Simulation summary

ScV(PO4)2 (C2/m), at 300 K | r2SCAN+U | 3rd-order/2nd-order force ratio in percent for thermal displacements with classical statistics: 13 | percent of heat-carrying phonon scattering due to four-phonon processes: 4 | percent of lattice heat conduction due to interband phonon tunneling: 3
C40 CrSi2 (P6222), at 300 K | r2SCAN | 3rd-order/2nd-order force ratio in percent for thermal displacements with classical statistics: 11 | percent of heat-carrying phonon scattering due to four-phonon processes: 5 | percent of lattice heat conduction due to interband phonon tunneling: 1
orthorhombic Ba3AlP3 (Cmce, #64), at 600 K | r2SCAN+rVV10 | 3rd-order/2nd-order force ratio in percent for thermal displacements with classical statistics: 29 | percent of heat-carrying phonon scattering due to four-phonon processes: 12 | percent of lattice heat conduction due to interband phonon tunneling: 26
tetragonal AgSiBO4 (I-4, #82), at 600 K | r2SCAN | 3rd-order/2nd-order force ratio in percent for thermal displacements with classical statistics: 19 | percent of heat-carrying phonon scattering due to four-phonon processes: 16 | percent of lattice heat conduction due to interband phonon tunneling: 14
M-type YTaO4, at 300 K | r2SCAN | 3rd-order/2nd-order force ratio in percent for thermal displacements with classical statistics: 14 | percent of heat-carrying phonon scattering due to four-phonon processes: 5 | percent of lattice heat conduction due to interband phonon tunneling: 7
Na6CoSe4 (P63mc), at 300 K | r2SCAN | 3rd-order/2nd-order force ratio in percent for thermal displacements with classical statistics: 28 | percent of heat-carrying phonon scattering due to four-phonon processes: 13 | percent of lattice heat conduction due to interband phonon tunneling: 22
NaSmS2 (R-3m), at 600 K | r2SCAN | 3rd-order/2nd-order force ratio in percent for thermal displacements with classical statistics: 29 | percent of heat-carrying phonon scattering due to four-phonon processes: 17 | percent of lattice heat conduction due to interband phonon tunneling: 8
hexagonal AgAuAl2O4 (P-6m2, #187), at 300 K | r2SCAN | 3rd-order/2nd-order force ratio in percent for thermal displacements with classical statistics: 14 | percent of heat-carrying phonon scattering due to four-phonon processes: 10 | percent of lattice heat conduction due to interband phonon tunneling: 1
monoclinic SrCrVO5 (C2/c, #15), at 600 K | r2SCAN+U | 3rd-order/2nd-order force ratio in percent for thermal displacements with classical statistics: 22 | percent of heat-carrying phonon scattering due to four-phonon processes: 13 | percent of lattice heat conduction due to interband phonon tunneling: 24
tetragonal SnSe2 (I-42d, #122), at 300 K | r2SCAN+rVV10 | 3rd-order/2nd-order force ratio in percent for thermal displacements with classical statistics: 18 | percent of heat-carrying phonon scattering due to four-phonon processes: 20 | percent of lattice heat conduction due to interband phonon tunneling: 4
columbite-type NiV2O6, at 600 K | r2SCAN+U | 3rd-order/2nd-order force ratio in percent for thermal displacements with classical statistics: 20 | percent of heat-carrying phonon scattering due to four-phonon processes: 9 | percent of lattice heat conduction due to interband phonon tunneling: 31
tetragonal FeScTeO6 (P4_2nm, #102), at 600 K | r2SCAN+U | 3rd-order/2nd-order force ratio in percent for thermal displacements with classical statistics: 19 | percent of heat-carrying phonon scattering due to four-phonon processes: 6 | percent of lattice heat conduction due to interband phonon tunneling: 10
Hf5Ge3 (P63/mcm), at 300 K | r2SCAN | 3rd-order/2nd-order force ratio in percent for thermal displacements with classical statistics: 12 | percent of heat-carrying phonon scattering due to four-phonon processes: 4 | percent of lattice heat conduction due to interband phonon tunneling: 2
monoclinic Ba2N2F (C2/c, #15), at 300 K | r2SCAN | 3rd-order/2nd-order force ratio in percent for thermal displacements with classical statistics: 20 | percent of heat-carrying phonon scattering due to four-phonon processes: 20
Ta2AlC MAX phase (P6_3/mmc, #194), at 300 K | r2SCAN | 3rd-order/2nd-order force ratio in percent for thermal displacements with classical statistics: 12 | percent of heat-carrying phonon scattering due to four-phonon processes: 5 | percent of lattice heat conduction due to interband phonon tunneling: 0.00
cubic HfNiSi (F-43m, #216), at 600 K | r2SCAN | 3rd-order/2nd-order force ratio in percent for thermal displacements with classical statistics: 16 | percent of heat-carrying phonon scattering due to four-phonon processes: 7 | percent of lattice heat conduction due to interband phonon tunneling: 0.00
CrAsO4 (Pnma), at 300 K | r2SCAN+U | 3rd-order/2nd-order force ratio in percent for thermal displacements with classical statistics: 15 | percent of heat-carrying phonon scattering due to four-phonon processes: 3 | percent of lattice heat conduction due to interband phonon tunneling: 2
BaEu2ZnO5 (Pnma), at 300 K | r2SCAN | 3rd-order/2nd-order force ratio in percent for thermal displacements with classical statistics: 16 | percent of heat-carrying phonon scattering due to four-phonon processes: 13 | percent of lattice heat conduction due to interband phonon tunneling: 22
pyrite FeS2 (Pa-3), at 300 K | r2SCAN | 3rd-order/2nd-order force ratio in percent for thermal displacements with classical statistics: 10 | percent of heat-carrying phonon scattering due to four-phonon processes: 6 | percent of lattice heat conduction due to interband phonon tunneling: 1
rhombohedral Tb7MnI12 (R-3, #148), at 300 K | r2SCAN+rVV10 | 3rd-order/2nd-order force ratio in percent for thermal displacements with classical statistics: 21 | percent of heat-carrying phonon scattering due to four-phonon processes: 8 | percent of lattice heat conduction due to interband phonon tunneling: 13
cubic ordered Ba0.25Sr0.75Te (Pm-3m, #221), at 300 K | r2SCAN+rVV10 | 3rd-order/2nd-order force ratio in percent for thermal displacements with classical statistics: 19 | percent of heat-carrying phonon scattering due to four-phonon processes: 14 | percent of lattice heat conduction due to interband phonon tunneling: 4
monoclinic BaY2Si3O10 (P2_1/m, #11), at 300 K | r2SCAN | 3rd-order/2nd-order force ratio in percent for thermal displacements with classical statistics: 13 | percent of heat-carrying phonon scattering due to four-phonon processes: 8 | percent of lattice heat conduction due to interband phonon tunneling: 12
monoclinic Ba6Te3Se2S (C2/m, #12), at 300 K | r2SCAN+rVV10 | 3rd-order/2nd-order force ratio in percent for thermal displacements with classical statistics: 20 | percent of heat-carrying phonon scattering due to four-phonon processes: 10 | percent of lattice heat conduction due to interband phonon tunneling: 5
orthorhombic Sr3GeO (Pnma, #62), at 600 K | r2SCAN+rVV10 | 3rd-order/2nd-order force ratio in percent for thermal displacements with classical statistics: 24 | percent of heat-carrying phonon scattering due to four-phonon processes: 21 | percent of lattice heat conduction due to interband phonon tunneling: 31
fcc Ir (Fm-3m, #225), at 600 K | r2SCAN | 3rd-order/2nd-order force ratio in percent for thermal displacements with classical statistics: 21 | percent of heat-carrying phonon scattering due to four-phonon processes: 48 | percent of lattice heat conduction due to interband phonon tunneling: 0.00
rhombohedral NiPtO3 (R-3, #148), at 300 K | r2SCAN+U | 3rd-order/2nd-order force ratio in percent for thermal displacements with classical statistics: 12 | percent of heat-carrying phonon scattering due to four-phonon processes: 5 | percent of lattice heat conduction due to interband phonon tunneling: 1
monoclinic AgSnO(PO4) (C2/c, #15), at 300 K | r2SCAN | 3rd-order/2nd-order force ratio in percent for thermal displacements with classical statistics: 14 | percent of heat-carrying phonon scattering due to four-phonon processes: 19 | percent of lattice heat conduction due to interband phonon tunneling: 14
trigonal BaRhRuO6 (P312, #149), at 300 K | r2SCAN | 3rd-order/2nd-order force ratio in percent for thermal displacements with classical statistics: 17 | percent of heat-carrying phonon scattering due to four-phonon processes: 7 | percent of lattice heat conduction due to interband phonon tunneling: 6
tetragonal CrGeWO6 (P4_2nm, #102), at 300 K | r2SCAN+U | 3rd-order/2nd-order force ratio in percent for thermal displacements with classical statistics: 12 | percent of heat-carrying phonon scattering due to four-phonon processes: 2 | percent of lattice heat conduction due to interband phonon tunneling: 1
hexagonal Na3Ca3AlP4 (P6_3mc, #186), at 300 K | r2SCAN | 3rd-order/2nd-order force ratio in percent for thermal displacements with classical statistics: 20 | percent of heat-carrying phonon scattering due to four-phonon processes: 7 | percent of lattice heat conduction due to interband phonon tunneling: 20
rhombohedral LaCr3(BO3)4 (R32, #155), at 300 K | r2SCAN+U | 3rd-order/2nd-order force ratio in percent for thermal displacements with classical statistics: 13 | percent of heat-carrying phonon scattering due to four-phonon processes: 14 | percent of lattice heat conduction due to interband phonon tunneling: 5
triclinic RhPS4 (P-1, #2), at 300 K | r2SCAN+rVV10 | 3rd-order/2nd-order force ratio in percent for thermal displacements with classical statistics: 15 | percent of heat-carrying phonon scattering due to four-phonon processes: 7 | percent of lattice heat conduction due to interband phonon tunneling: 1